Crystal & Symmetry & Functional & Unit cell volume (Z = 1) [Å³] \\
\hline
PtPbAsO6 & P312, trigonal & r²SCAN+rVV10 & 111.4 \\